Ta<sub>5</sub>Cr<sub>4</sub>Mn [P4/mmm] by r²SCAN => E_above_hull 68 meV per atom, E<sub>coh</sub> per atom 5.66 eV/atom, total density of states (TDOS) at E<sub>F</sub> 0.64 per eV per atom, unenhanced Sommerfeld coefficient γ 15.2 mJ/(mol K²), ρ<sub>calc</sub> 13.2 g cm⁻³, formation enthalpy with spin-orbit coupling 0.025 eV/atom
Na<sub>3</sub>Mn<sub>2</sub>PuS<sub>6</sub> [C2/m] by r²SCAN => E_above_hull 28 meV per atom, E<sub>coh</sub> per atom 3.94 eV/atom, total density of states (TDOS) at E<sub>F</sub> 0.24 per eV per atom, unenhanced Sommerfeld coefficient γ 6.7 mJ/(mol K²), ρ<sub>calc</sub> 4.19 g cm⁻³, formation enthalpy with spin-orbit coupling -1.390 eV/atom
PdAgAu14 [Amm2] by r²SCAN => E_above_hull 11 meV per atom, E<sub>coh</sub> per atom 3.46 eV/atom, total density of states (TDOS) at E<sub>F</sub> 0.37 per eV per atom, unenhanced Sommerfeld coefficient γ 14.1 mJ/(mol K²), ρ<sub>calc</sub> 17.77 g cm⁻³, formation enthalpy with spin-orbit coupling -0.029 eV/atom
Ba<sub>6</sub>Pd<sub>3</sub>Au [P2<sub>1</sub>/m] by r²SCAN => E_above_hull 28 meV per atom, E<sub>coh</sub> per atom 3.32 eV/atom, total density of states (TDOS) at E<sub>F</sub> 0.64 per eV per atom, unenhanced Sommerfeld coefficient γ 15.0 mJ/(mol K²), ρ<sub>calc</sub> 5.76 g cm⁻³, formation enthalpy with spin-orbit coupling -0.515 eV/atom
La<sub>3</sub>BiPO [P2<sub>1</sub>/m] by r²SCAN+rVV10 => E_above_hull 47 meV per atom, E<sub>coh</sub> per atom 5.68 eV/atom, total density of states (TDOS) at E<sub>F</sub> 0.43 per eV per atom, unenhanced Sommerfeld coefficient γ 6.12 mJ/(mol K²), ρ<sub>calc</sub> 6.28 g cm⁻³, formation enthalpy with spin-orbit coupling -2.075 eV/atom
Ti3P-type Ta<sub>3</sub>Ge by r²SCAN => E_above_hull 0.0 meV per atom, E<sub>coh</sub> per atom 7.27 eV/atom, total density of states (TDOS) at E<sub>F</sub> 0.47 per eV per atom, unenhanced Sommerfeld coefficient γ 4.44 mJ/(mol K²), ρ<sub>calc</sub> 14.81 g cm⁻³, formation enthalpy with spin-orbit coupling -0.341 eV/atom; vs measured: Ta3Ge (Fe3P type, I-4): density 14.83 g/cm³ (X-ray density, X-ray powder diffraction)
Ta<sub>2</sub>S<sub>8</sub>At [I422] by r²SCAN+rVV10 => E_above_hull 39 meV per atom, total density of states (TDOS) at E<sub>F</sub> 0.12 per eV per atom, unenhanced Sommerfeld coefficient γ 3.1 mJ/(mol K²), ρ<sub>calc</sub> 5.25 g cm⁻³, formation enthalpy with spin-orbit coupling -0.656 eV/atom
Cm<sub>3</sub>P<sub>2</sub>S [Immm] by r²SCAN => E_above_hull 0.0 meV per atom, E<sub>coh</sub> per atom 5.40 eV/atom, total density of states (TDOS) at E<sub>F</sub> 0.27 per eV per atom, unenhanced Sommerfeld coefficient γ 0.76 ×10⁻⁴ k_B/K per atom, ρ<sub>calc</sub> 9.78 g cm⁻³, M<sub>tot</sub> 0.00 μB per formula unit
Sc<sub>4</sub>Pt<sub>2</sub>In [P6<sub>3</sub>/mmc] by r²SCAN => E_above_hull 79 meV per atom, E<sub>coh</sub> per atom 5.19 eV/atom, total density of states (TDOS) at E<sub>F</sub> 0.66 per eV per atom, unenhanced Sommerfeld coefficient γ 10.92 mJ/(mol K²), ρ<sub>calc</sub> 8.04 g cm⁻³, formation enthalpy with spin-orbit coupling -0.918 eV/atom
Ba3Pd2Bi4 [C2/m] by r²SCAN+rVV10 => E_above_hull 31 meV per atom, E<sub>coh</sub> per atom 3.71 eV/atom, total density of states (TDOS) at E<sub>F</sub> 0.19 per eV per atom, unenhanced Sommerfeld coefficient γ 4.14 mJ/(mol K²), ρ<sub>calc</sub> 8.06 g cm⁻³, formation enthalpy with spin-orbit coupling -0.839 eV/atom
Y<sub>3</sub>Ni<sub>2</sub>RhIn<sub>3</sub> [P-62m] by r²SCAN => E_above_hull 36 meV per atom, E<sub>coh</sub> per atom 4.43 eV/atom, total density of states (TDOS) at E<sub>F</sub> 0.94 per eV per atom, unenhanced Sommerfeld coefficient γ 19.89 mJ/(mol K²), ρ<sub>calc</sub> 7.47 g cm⁻³
La<sub>3</sub>Ni<sub>2</sub>Ru<sub>2</sub>P<sub>4</sub> [P-3m1] by r²SCAN => E_above_hull 62 meV per atom, E<sub>coh</sub> per atom 5.45 eV/atom, total density of states (TDOS) at E<sub>F</sub> 0.65 per eV per atom, unenhanced Sommerfeld coefficient γ 16.9 mJ/(mol K²), ρ<sub>calc</sub> 6.89 g cm⁻³
CaPd12Bi3 [P4/mmm] by r²SCAN => E_above_hull 15 meV per atom, E<sub>coh</sub> per atom 3.95 eV/atom, total density of states (TDOS) at E<sub>F</sub> 0.30 per eV per atom, unenhanced Sommerfeld coefficient γ 11.5 mJ/(mol K²), ρ<sub>calc</sub> 11.74 g cm⁻³, formation enthalpy with spin-orbit coupling -0.271 eV/atom
ZrGaSi [Cmcm] by r²SCAN => E_above_hull 51 meV per atom, E<sub>coh</sub> per atom 5.02 eV/atom, total density of states (TDOS) at E<sub>F</sub> 0.41 per eV per atom, unenhanced Sommerfeld coefficient γ 2.85 mJ/(mol K²), ρ<sub>calc</sub> 6.00 g cm⁻³
BaMg2AuZn [I4mm] by r²SCAN => E_above_hull 39 meV per atom, E<sub>coh</sub> per atom 2.47 eV/atom, total density of states (TDOS) at E<sub>F</sub> 0.69 per eV per atom, unenhanced Sommerfeld coefficient γ 8.15 mJ/(mol K²), ρ<sub>calc</sub> 5.84 g cm⁻³, formation enthalpy with spin-orbit coupling -0.408 eV/atom
Ni<sub>6</sub>RhPt<sub>3</sub> [P2<sub>1</sub>/m] by r²SCAN => E_above_hull 46 meV per atom, E<sub>coh</sub> per atom 5.09 eV/atom, total density of states (TDOS) at E<sub>F</sub> 1.03 per eV per atom, unenhanced Sommerfeld coefficient γ 24.3 mJ/(mol K²), ρ<sub>calc</sub> 13.78 g cm⁻³, formation enthalpy with spin-orbit coupling -0.043 eV/atom
Pd<sub>3</sub>AgBi [P2<sub>1</sub>/m] by r²SCAN => E_above_hull 24 meV per atom, E<sub>coh</sub> per atom 3.67 eV/atom, total density of states (TDOS) at E<sub>F</sub> 0.43 per eV per atom, unenhanced Sommerfeld coefficient γ 5.00 mJ/(mol K²), ρ<sub>calc</sub> 12.2 g cm⁻³, formation enthalpy with spin-orbit coupling -0.134 eV/atom
LiAg<sub>2</sub>F<sub>4</sub> [Fddd] by r²SCAN => E_above_hull 42 meV per atom, E<sub>coh</sub> per atom 3.32 eV/atom, total density of states (TDOS) at E<sub>F</sub> 0.25 per eV per atom, unenhanced Sommerfeld coefficient γ 4.06 mJ/(mol K²), ρ<sub>calc</sub> 5.31 g cm⁻³
Ca4SbAsN [Cmcm] by r²SCAN+rVV10 => E_above_hull 101 meV per atom, E<sub>coh</sub> per atom 4.01 eV/atom, total density of states (TDOS) at E<sub>F</sub> 0.42 per eV per atom, unenhanced Sommerfeld coefficient γ 7.00 mJ/(mol K²), ρ<sub>calc</sub> 3.60 g cm⁻³, formation enthalpy with spin-orbit coupling -1.222 eV/atom
BaSrGa<sub>2</sub>Al<sub>2</sub> [P4mm] by r²SCAN => E_above_hull 13 meV per atom, E<sub>coh</sub> per atom 3.23 eV/atom, total density of states (TDOS) at E<sub>F</sub> 0.16 per eV per atom, unenhanced Sommerfeld coefficient γ 2.22 mJ/(mol K²), ρ<sub>calc</sub> 4.37 g cm⁻³
CaHfZr2N4 [Imma] by r²SCAN => E_above_hull 42 meV per atom, E<sub>coh</sub> per atom 6.72 eV/atom, total density of states (TDOS) at E<sub>F</sub> 0.22 per eV per atom, unenhanced Sommerfeld coefficient γ 4.08 mJ/(mol K²), ρ<sub>calc</sub> 7.68 g cm⁻³, formation enthalpy with spin-orbit coupling -1.842 eV/atom
RhTe<sub>2</sub>S<sub>6</sub> [C2/m] by r²SCAN+rVV10 => E_above_hull 91 meV per atom, E<sub>coh</sub> per atom 3.38 eV/atom, total density of states (TDOS) at E<sub>F</sub> 0.16 per eV per atom, unenhanced Sommerfeld coefficient γ 3.42 mJ/(mol K²), ρ<sub>calc</sub> 4.49 g cm⁻³, formation enthalpy with spin-orbit coupling -0.115 eV/atom
Mg<sub>3</sub>Pd<sub>2</sub>Pt<sub>2</sub> [C2/m] by r²SCAN => E_above_hull 112 meV per atom, E<sub>coh</sub> per atom 4.19 eV/atom, total density of states (TDOS) at E<sub>F</sub> 0.37 per eV per atom, unenhanced Sommerfeld coefficient γ 6.02 mJ/(mol K²), ρ<sub>calc</sub> 10.3 g cm⁻³, formation enthalpy with spin-orbit coupling -0.640 eV/atom
Ca<sub>2</sub>RuSn<sub>2</sub> [C2/m] by r²SCAN => E_above_hull 83 meV per atom, E<sub>coh</sub> per atom 3.91 eV/atom, total density of states (TDOS) at E<sub>F</sub> 0.66 per eV per atom, unenhanced Sommerfeld coefficient γ 7.80 mJ/(mol K²), ρ<sub>calc</sub> 5.41 g cm⁻³, formation enthalpy with spin-orbit coupling -0.518 eV/atom